Calculated properties

Within DFT (r2SCAN), BaO4IBr [Aea2] is found to have an E_form of -1.00 eV/atom.

Within DFT (PBEsol), Au₂Si [Cmcm, orthorhombic] is found to have an E_form of 0.01 eV/atom.

Within hybrid DFT (HSE06), ZnSiSbAs [Pc] (2 + 2 superlattice) is found to have an E_form of -0.14 eV/atom.

C15 V₂Zr [Fd-3m, cubic] was studied in vdW-DF2, where its E_form equals 0.04 eV/atom.